First-principles data

Within r2SCAN+rVV10, PtSbS4 in C2/m is found to have an E_form of -0.3 eV per atom.